Simulation summary

With DFT-HSE06, we obtain for V_N in Cs(NH3)NH2 (space group Pnma, No. 62) (site 4c at 0.49 0.25 0.74) (remark: further charges may be stable) a (+/0) level relative to the valence band maximum of 3.81 eV and a (+/0) level's depth below the conduction band minimum of 0.12 eV.

With r²SCAN+rVV10 with HSE06 band edges, we obtain for F_Se in TlSbP2Se6 (space group P21, No. 4) (site 2a at 0.09 0.7 0.23) a (+/-) level relative to the valence band maximum of 1.10 eV and a (+/-) level's depth below the conduction band minimum of 0.98 eV.

Calculations on H_i in CuAlTeS (space group Cc, No. 9) with r²SCAN with HSE06 band edges yield a (+/0) level relative to the valence band maximum of 0.78 eV, a (+/0) level's depth below the conduction band minimum of 1.70 eV, a (0/-) level relative to the valence band maximum of 0.94 eV and a (0/-) level's depth below the conduction band minimum of 1.54 eV.

Calculations on Pr on Cu's site in Cu2MgTiS4 (space group I-42m) with DFT-HSE06 (remark: further charges may be stable; 4f levels left out) yield a (2+/+) level relative to the valence band maximum of 1.09 eV, a (2+/+) level's depth below the conduction band minimum of 0.85 eV, a (+/0) level relative to the valence band maximum of 1.41 eV and a (+/0) level's depth below the conduction band minimum of 0.53 eV.

Calculations on the V_Hf-Ti_Hf complex in monoclinic HfO2 with DFT-r2SCAN (remark: the host may rearrange around Ti_Hf–v_Hf(0); the host may rearrange around Ti_Hf–v_Hf(-1); Ti_Hf–v_Hf can rearrange into a lower defect) yield a (0/-) level relative to the valence band maximum of 1.13 eV.

With DFT-HSE06, we obtain for Pb_Bi in AgBiS2 (space group R-3m, No. 166) a (0/-) level relative to the valence band maximum of 0.00 eV and a (0/-) level's depth below the conduction band minimum of 1.11 eV.

Calculations on V_Ge in Be2SnGeP4 (space group I-4, No. 82) with DFT-HSE06 (remark: further charges may be stable) yield a (+/0) level relative to the valence band maximum of 0.26 eV and a (+/0) level's depth below the conduction band minimum of 1.37 eV.

Calculations on Mg on Sc's site in Ag2ScInO4 (space group P-3m1) with r²SCAN with HSE06 band edges (remark: further charges may be stable) yield a (0/-) level relative to the valence band maximum of 0.39 eV and a (0/-) level's depth below the conduction band minimum of 1.79 eV.

With DFT-HSE06, we obtain for V_Mg in MgZnSeS (space group P3m1, No. 156) a (-/2-) level relative to the valence band maximum of 1.55 eV and a (-/2-) level's depth below the conduction band minimum of 1.31 eV.

With r²SCAN+rVV10 with HSE06 band edges, we obtain for Ni_Ga in AgGa2AsSe2 (space group I-4m2, No. 119) a (0/-) level relative to the valence band maximum of 0.37 eV and a (0/-) level's depth below the conduction band minimum of 0.55 eV.

Calculations on V_O in Zr5Ti7O24 (space group Pc, No. 7) (site 2a at 0.06 0.34 0.33) with r²SCAN with HSE06 band edges (remark: further charges may be stable) yield a (2+/+) level relative to the valence band maximum of 3.61 eV, a (2+/+) level's depth below the conduction band minimum of 1.23 eV, a (+/0) level relative to the valence band maximum of 3.75 eV and a (+/0) level's depth below the conduction band minimum of 1.08 eV.

Calculations on Li_Cd in brannerite CdV2O6 with DFT-HSE06 yield a (+/-) level relative to the valence band maximum of 1.04 eV and a (+/-) level's depth below the conduction band minimum of 2.64 eV.